PET-OMAD-S (machine-learned potential) run on Cd6Se3TeS2 (space group Cm, monoclinic) finished: volume of the unit cell = 668.2 Å³, number of formula units Z = 2, volume per atom = 27.84 Å³
vdW-DF-cx run on BiSbSSe2 (space group Pm, monoclinic) finished: unit cell volume = 265.0 Å³, number of formula units Z = 2, volume per atom = 26.50 Å³
PBE run on Ba2PbHf3O9 (space group P4/mmm) finished: unit cell volume (Z = 1) = 219.9 Å³
PBE run on Li3PS4 (space group I-42m, tetragonal) finished: conventional cell volume (16 atoms) = 319.9 Å³
AM05 run on PbZnTe2 (space group I4/mcm, tetragonal) finished: unit-cell volume = 445.7 Å³, number of formula units Z = 4
r2SCAN+rVV10 run on La6Sb3AsP2 (space group C2/m, monoclinic) finished: conventional cell volume = 752.9 Å³, number of atoms in the cell = 24
PBEsol run on alpha-LiGaO2 (space group R-3m) finished: volume of the conventional unit cell (hexagonal axes) = 106.0 Å³, number of atoms in the cell = 12
PBEsol run on WNi3 (space group P63/mmc) finished: conventional cell volume (Z = 2) = 92.30 Å³